Simulation summary

r2SCAN run on TaRh2 (P-1, #2) finished: unit cell volume = 90.00 Å³, number of atoms in the cell = 6
r2SCAN+U run on MgFe2O3 (C2, #5) finished: volume of the conventional unit cell = 120.1 Å³, number of formula units Z = 2, volume per atom = 10.01 Å³
SevenNet-l3i5 (machine-learned potential) run on CoRh2NiAl4 (I4mm) finished: cell volume = 205.7 Å³, number of atoms in the cell = 16
PBEsol run on Fe3Co5Pt (Imm2, #44) finished: unit cell volume (18 atoms) = 203.1 Å³
HSE06 run on Ba2CN2BrI (P1, #1) finished: unit-cell volume = 207.1 Å³, number of formula units Z = 1
r2SCAN run on Li4CrU3S8 (C2/m, #12) finished: volume of the unit cell = 649.3 Å³, number of atoms in the cell = 32, volume per atom = 20.29 Å³
rev-vdW-DF2 run on PdSiS4 (P2/m) finished: unit cell volume = 110.4 Å³, number of formula units Z = 1
HSE06 run on Cd7S4TeSe2 (Cm, #8) finished: conventional cell volume = 775.9 Å³, number of atoms in the cell = 28
Stillinger-Weber (force field) run on CdZn3S4 (Amm2) finished: unit cell volume (16 atoms) = 375.0 Å³
r2SCAN run on Ta6MoW4Ru (Imm2, #44) finished: unit cell volume = 397.8 Å³, number of formula units Z = 2
HSE06 run on Ba2CaMoO6 (C2/m, #12) finished: conventional cell volume (20 atoms) = 294.1 Å³, volume per atom = 14.70 Å³
r2SCAN+rVV10 run on Cs2N2S (C2/c, #15) finished: volume of the unit cell (Z = 4) = 560.8 Å³
r2SCAN run on HfS (P63/mmc) finished: cell volume V = 69.52 Å³, number of atoms in the cell = 4
HSE06+D3 run on 12H-CdI2 (P-3m1, #164) finished: cell volume = 670.1 Å³, number of atoms in the cell = 18
r2SCAN run on Ta4Ni2C3 (P4/mmm) finished: unit cell volume (9 atoms) = 106.7 Å³
r2SCAN+rVV10 run on Ag4NiTe4 (P-1, #2) finished: conventional cell volume = 1646 Å³, number of formula units Z = 8
PET-MAD-S 1.6 (machine-learned potential) run on BaRaPd2O6 (P3m1, #156) finished: unit cell volume (Z = 1) = 151.0 Å³
r2SCAN run on TaMo5HTe8 (P-1, #2) finished: unit cell volume = 745.8 Å³, number of atoms in the cell = 30
r2SCAN run on Fe3Co3Ga2 (Pmmm, #47) finished: unit-cell volume (Z = 1) = 93.92 Å³, volume per atom = 11.74 Å³
r2SCAN run on tetragonal zircon BiVO4 finished: unit cell volume = 343.9 Å³, number of formula units Z = 4
LDA run on InGa5As3Sb3 (P3m1) finished: cell volume V = 310.0 Å³, number of atoms in the cell = 12
r2SCAN run on CaSi2 (Fm-3m) finished: unit cell volume = 290.5 Å³, number of atoms in the cell = 12
PBEsol run on PdNi (Imma, #74) finished: volume of the unit cell = 202.7 Å³, number of atoms in the cell = 16
MACE-MPA-0 (machine-learned potential) run on PbSnS3 (P4/mbm) finished: unit cell volume (10 atoms) = 245.7 Å³
PBEsol run on MgHg3SeTe3 (P4/mmm, #123) finished: unit cell volume (8 atoms) = 207.4 Å³
r2SCAN run on Hf4CB3 (Pm-3m, #221) finished: volume of the conventional unit cell = 108.7 Å³, number of formula units Z = 1, volume per atom = 13.59 Å³
r2SCAN+U run on CuCdO2 (P2_1/m, #11) finished: volume of the conventional unit cell (Z = 2) = 101.1 Å³
HSE06+D3 run on AgCd2GaS4 (Pmn21) finished: cell volume (16 atoms) = 363.2 Å³
r2SCAN run on In2ZrCl6 (P-3m1, #164) finished: cell volume = 261.2 Å³, number of formula units Z = 1
r2SCAN run on BaAgZnO3 (Cmcm) finished: conventional cell volume (Z = 4) = 358.1 Å³, volume per atom = 14.92 Å³
r2SCAN+D3(BJ)-ATM run on Cs2Li4UO6 (P-3m1, #164) finished: volume of the conventional unit cell (Z = 1) = 189.0 Å³
HSE06+D3 run on Pb2HfSe4 (Pbam, #55) finished: volume of the conventional unit cell = 371.6 Å³, number of formula units Z = 2